Calculated properties

We ran r²SCAN+rVV10 on LiNbO2F2 (space group P21/c) and found that its shear modulus is 40 GPa and its Young's modulus is 100 GPa.
When CaCr2(P2O7)2 (space group P1) is calculated with r²SCAN+U, the shear modulus is 57.9 GPa, the Young's modulus is 143 GPa, the Poisson ratio is 0.24, the density is 3.32 g/cm³, the hydrostatic bulk modulus is 85.6 GPa and the universal anisotropy index is 1.1.
We ran r2SCAN on YNiAg (space group Cmcm) and found that its shear modulus is 33.2 GPa, its Young's modulus is 88.5 GPa, its Poisson ratio is 0.33, its density is 7.44 g/cm³, its hydrostatic bulk modulus is 87.1 GPa and its universal anisotropy index is 0.38.
When FeNi2Al4 (space group R-3m) is calculated with r2SCAN, the shear modulus is 91.6 GPa, the Young's modulus is 225 GPa, the Poisson ratio is 0.23, the density is 5.08 g/cm³, the hydrostatic bulk modulus is 139 GPa and the universal anisotropy index is 0.04.
We ran r2SCAN on YPt3Ge (space group P4mm) and found that its shear modulus is 53 GPa and its Young's modulus is 140 GPa.
We ran r2SCAN on TlCr4VS8 (space group Cm) and found that its shear modulus is 39.0 GPa, its Young's modulus is 96.5 GPa, its Poisson ratio is 0.24, its density is 4.60 g/cm³, its hydrostatic bulk modulus is 59.9 GPa and its universal anisotropy index is 0.43.
We ran r2SCAN on NbWMo2 (space group Immm) and found that its shear modulus is 116 GPa, its Young's modulus is 302 GPa, its Poisson ratio is 0.31, its density is 12 g/cm³, its hydrostatic bulk modulus is 258 GPa and its universal anisotropy index is 0.28.
When AlSCl (space group P213) is calculated with r2SCAN, the shear modulus is 7 GPa and the Young's modulus is 15 GPa.
We ran r2SCAN on CaCd4O5 (space group P-6m2) and found that its shear modulus is 27 GPa and its Young's modulus is 76 GPa.
When Ag2SiSe3 (space group Cc) is calculated with r²SCAN+rVV10, the shear modulus is 17.5 GPa, the Young's modulus is 45.9 GPa, the Poisson ratio is 0.31, the density is 5.77 g/cm³, the hydrostatic bulk modulus is 36.3 GPa and the universal anisotropy index is 1.6.
When CoTiN (space group P4/nmm) is calculated with PBEsol, the shear modulus is 151 GPa and the Young's modulus is 378 GPa.
When Ba2Au3Sn4As (space group P-4m2) is calculated with r2SCAN, the shear modulus is 21.9 GPa, the Young's modulus is 58.7 GPa, the Poisson ratio is 0.34, the density is 8.80 g/cm³, the hydrostatic bulk modulus is 62.0 GPa and the universal anisotropy index is 0.20.
When Zr3RuO (space group Cmcm) is calculated with r2SCAN, the shear modulus is 74 GPa and the Young's modulus is 193 GPa.
When La2ZnRuO6 (space group R-3) is calculated with r2SCAN, the shear modulus is 60.0 GPa, the Young's modulus is 161 GPa, the Poisson ratio is 0.34, the density is 7.24 g/cm³, the hydrostatic bulk modulus is 172 GPa and the universal anisotropy index is 0.12.
When Sr2Zn3Ga5 (space group Ibam) is calculated with r2SCAN, the shear modulus is 38.4 GPa, the Young's modulus is 94.9 GPa, the Poisson ratio is 0.23, the density is 5.91 g/cm³, the hydrostatic bulk modulus is 59.1 GPa and the universal anisotropy index is 0.26.
When MgB2C (space group Amm2) is calculated with r2SCAN, the shear modulus is 116 GPa and the Young's modulus is 280 GPa.